First-principles data

PBEsol predicts that Si: the Si(001) surface with 3 O and 1 H added, structure ecf5da has an E − E_initial of 0.08 eV.